Simulation summary

## RbNaNb2O6 (Pm)
r2SCAN meta-GGA results
lowest zone-center optical phonon frequency (negative if imaginary): -43.93 cm-1
orientationally averaged refractive index in the long-wavelength limit: 2.198

## Ga5PAs2Sb2 (R3m)
PET-MAD-S 1.6 (machine-learned potential) results
lowest zone-center optical phonon frequency (negative if imaginary): 38.54 cm-1
average lattice thermal conductivity at 300 K: 19.15 W m⁻¹ K⁻¹
phonon thermal conductivity perpendicular to the c-axis at 300 K: 21.85 W m⁻¹ K⁻¹
average κL at 300 K (isotopically pure): 19.54 W m⁻¹ K⁻¹

## Sr2BaPbS4 (P2/m)
r2SCAN meta-GGA results
lowest zone-center optical phonon frequency (negative if imaginary): 29.81 cm-1
one-third of the trace of the high-frequency dielectric tensor: 5.366
orientationally averaged refractive index in the long-wavelength limit: 2.316

## SrAg2SiSe4 (I-42m)
DFT (PBEsol) results
lowest zone-center optical phonon frequency (negative if imaginary): -32.03 cm-1